With r2SCAN, we obtain for tetragonal GdRuIrSi$_{2}$ (I$\bar{4}$m2) a gadolinium 5d density of states at the Fermi energy per eV per gadolinium atom of 0.45, a gadolinium 4f density of states at the Fermi energy per eV per gadolinium atom of 0.038, a ruthenium 4d density of states at the Fermi energy per eV per ruthenium atom of 0.36, an iridium 5d density of states at the Fermi energy per eV per iridium atom of 0.20 and a silicon 3p density of states at the Fermi energy per eV per silicon atom of 0.13. With r2SCAN, we obtain for Hf8In (I4/mmm) a hafnium 5d density of states at the Fermi energy per eV per hafnium atom of 0.77, an indium 5s density of states at the Fermi energy per eV per indium atom of 0.071 and an indium 5p density of states at the Fermi energy per eV per indium atom of 0.27. With r²SCAN+rVV10, we obtain for trigonal LiTi$_{3}$S$_{6}$ (P$\bar{3}$m1) a titanium 3d density of states at the Fermi energy per eV per titanium atom of 0.95 and a sulfur 3p density of states at the Fermi energy per eV per sulfur atom of 0.10. With r2SCAN, we obtain for monoclinic IrPt$_{2}$B$_{2}$ (C2/m) an iridium 5d density of states at the Fermi energy per eV per iridium atom of 0.40, a platinum 5d density of states at the Fermi energy per eV per platinum atom of 0.29 and a boron 2p density of states at the Fermi energy per eV per boron atom of 0.12. With r2SCAN, we obtain for monoclinic RbBa$_{2}$OsO$_{6}$ (P2$_{1}$/c) a barium 5d density of states at the Fermi energy per eV per barium atom of 0.056, an osmium 5d density of states at the Fermi energy per eV per osmium atom of 0.94 and an oxygen 2p density of states at the Fermi energy per eV per oxygen atom of 0.17. With r2SCAN, we obtain for orthorhombic CaCu (Cmcm) a calcium 3d density of states at the Fermi energy per eV per calcium atom of 0.49 and a copper 3d density of states at the Fermi energy per eV per copper atom of 0.060. Calculations on Hf5TiN5 (C2/m) with r2SCAN yield a hafnium 5d density of states at the Fermi energy per eV per hafnium atom of 0.44, a titanium 3d density of states at the Fermi energy per eV per titanium atom of 0.93 and a nitrogen 2p density of states at the Fermi energy per eV per nitrogen atom of 0.093. Calculations on monoclinic Rh$_{2}$VTe$_{6}$ (C2/m) with r²SCAN+rVV10 yield a rhodium 4d density of states at the Fermi energy per eV per rhodium atom of 0.27, a vanadium 3d density of states at the Fermi energy per eV per vanadium atom of 0.93, a tellurium 5s density of states at the Fermi energy per eV per tellurium atom of 0.007 and a tellurium 5p density of states at the Fermi energy per eV per tellurium atom of 0.31.